crystal & space group & theory & result \\
\hline
Ti2PdIn & I4/mmm & PBEsol & volume of the unit cell (8 atoms) 133.0 Å³ \\
TiTaCu2 & Fm-3m & revPBE & volume of the unit cell 242.2 Å³; number of formula units Z 4; volume per atom 15.14 Å³ \\
CuPt-ordered Ga0.5Al0.5As & R3m & PET-OMAD-S+D3(BJ) (machine-learned potential) & volume of the unit cell (hexagonal axes, 12 atoms) 265.7 Å³ \\
zincblende SiGe & - & AM05 & volume of the unit cell 170.0 Å³; number of formula units Z 4 \\
Os2LaSi2 & I4/mmm & PBEsol & volume of the unit cell 175.0 Å³; number of formula units Z 2 \\
Co3MnLa2P4 & P-4m2 & HISS & volume of the unit cell 147.4 Å³; number of formula units Z 1 \\
InCa2CsCl6 & R3 & PBEsol & volume of the unit cell (hexagonal axes, 30 atoms) 899.9 Å³ \\
Sn2Au & Fm-3m & CHGNet 0.3.0 (machine-learned potential) & volume of the unit cell 316.6 Å³; number of formula units Z 4 \\
KIBr2 & Pnma & r2SCAN+rVV10 & volume of the unit cell 543.5 Å³; number of atoms in the cell 16 \\
Al3Eu2CaSi3 & P63/mmc & PBE+U & volume of the unit cell 419.9 Å³; number of formula units Z 2 \\
Ge3Sb4O12 & I-43d & r2SCAN+rVV10 & volume of the unit cell (76 atoms) 1139 Å³; volume per atom 14.99 Å³ \\
Ba2Sr2AsBiO & Imm2 & SevenNet-l3i5 (machine-learned potential) & volume of the unit cell (Z = 2) 474.9 Å³; volume per atom 33.92 Å³ \\
orthorhombic barium difluoride & Pnma & PBE+D3(BJ) & volume of the unit cell 223.8 Å³; number of atoms in the cell 12; volume per atom 18.65 Å³ \\
PtSnS2TeSe & C2/m & rVV10 & volume of the unit cell (24 atoms) 590.8 Å³; volume per atom 24.62 Å³ \\
ordered CdS0.5Se0.5 & P3m1 & PBEsol & volume of the unit cell 105.9 Å³; number of atoms in the cell 4; volume per atom 26.48 Å³ \\
FeOCl-type titanium nitride bromide & - & r2SCAN & volume of the unit cell (6 atoms) 114.1 Å³ \\
Ti3Se2 & I4/mmm & rVV10 & volume of the unit cell 192.0 Å³; number of atoms in the cell 10 \\
Ta5Si & R-3m & HSE06 & volume of the unit cell (hexagonal axes) 320.4 Å³; number of formula units Z 3; volume per atom 17.80 Å³ \\
elemental silicon & Ia-3 & PET-OMat-S (machine-learned potential) & volume of the unit cell (16 atoms) 294.7 Å³; volume per atom 18.42 Å³ \\
Sn2Zr5N3 & R-3m & r2SCAN+rVV10 & volume of the unit cell (hexagonal axes) 480.9 Å³; number of formula units Z 3; volume per atom 16.03 Å³ \\
Cs2SrMnBr6 & Fm-3m & HSE06 & volume of the unit cell 1479 Å³; number of formula units Z 4 \\
Ag6Si & R-3m & r2SCAN+rVV10 & volume of the unit cell (hexagonal axes) 350.4 Å³; number of formula units Z 3 \\
L21 AlHfNi2 & - & RPBE & volume of the unit cell (16 atoms) 232.0 Å³; volume per atom 14.50 Å³ \\
HfCo4Zn8 & I4/mmm & r2SCAN & volume of the unit cell (26 atoms) 348.7 Å³ \\
HfSi3O8 & C2 & SevenNet-l3i5 (machine-learned potential) & volume of the unit cell (24 atoms) 440.8 Å³; volume per atom 18.37 Å³ \\
Ni2CoMg3 & Fd-3m & r2SCAN & volume of the unit cell 1435 Å³; number of formula units Z 16; volume per atom 14.95 Å³ \\
Bi2Te2ClI & P3m1 & PBE+D3(BJ) & volume of the unit cell 208.7 Å³; number of atoms in the cell 6 \\
Cd4Mg3S5Se2 & R3m & r2SCAN & volume of the unit cell (hexagonal axes) 1060 Å³; number of atoms in the cell 42 \\
TaW4Ru4 & I4/mmm & LDA & volume of the unit cell 268.3 Å³; number of formula units Z 2 \\
TlAuLi & P63/mmc & r2SCAN & volume of the unit cell (6 atoms) 122.0 Å³ \\
BaY4Si3O13 & P63 & r2SCAN & volume of the unit cell (Z = 2) 538.0 Å³ \\
PbTi2 & Cmcm & MACE-MPA-0 (machine-learned potential) & volume of the unit cell (Z = 4) 228.5 Å³; volume per atom 19.04 Å³ \\